Computed values

Calculations on rhombohedral SrPbU2O8 in #166 with r²SCAN shifted to the HSE06 gap with spin–orbit coupling yield a direct absorption edge (α = 1 μm⁻¹) of 3.12 eV, a calculated blueshift of the absorption onset from the bandgap of 0.19 eV, a direct absorption edge (α = 10 μm⁻¹) of 3.42 eV, an α_dir(589 nm) of 0.00 per μm and a maximum theoretical PV efficiency for a 0.5-micrometer-thick absorber (direct absorption only) of 3.0 %.
With r²SCAN+rVV10, we obtain for triclinic C16H13ClINO in #2 a Cl-site V_zz of 35.5 ×10²¹ V/m², a η_Q(Cl) of 0.11, a size of the Cl NMR quadrupolar coupling C_Q of 70.1 MHz and a highest ν_NQR(Cl) of 35.1 MHz.
With r²SCAN+U, we obtain for monoclinic YFeGe2O7 in #12 an Y 4d PDOS per atom integrated over occupied states of 1.1, a barycentre of the filled part of the Y 4d band referenced to the valence band edge E_v of -2.89 eV, a Fe 3d PDOS per atom integrated over occupied states of 5.6, a barycentre of the filled part of the Fe 3d band referenced to the valence band edge E_v of -5.40 eV, a Ge 4s PDOS per atom integrated over occupied states of 0.5 and a barycentre of the filled part of the Ge 4s band referenced to the valence band edge E_v of -7.15 eV.
Calculations on triclinic CuSeO4 in #2 with hybrid DFT (HSE06) yield a calculated energy band gap of 4.07 eV.